Calculated properties

GaLa₄Te₃ (No. 221), (100) surface by RPBE (remark: on the La2GaTe side of (100), next to Ga and La) => activation barrier Ea for dissociating gaseous N₂ on the surface, calculated with the RPBE functional 0.70 eV, dissociative chemisorption energy of N₂ with fragments on neighbouring sites at the RPBE level -1.84 eV